{"formula": "ZnSnAsP", "sg": "I212121", "case": "1 + 1 superlattice", "xc": "MACE-MPA-0 (machine-learned potential)", "ΔHf [eV/atom]": -0.20}
{"formula": "Fe2Co5Ni5", "sg": "C2/m, monoclinic", "xc": "DFT-HSE06", "calculated band-gap energy [eV]": 0.00}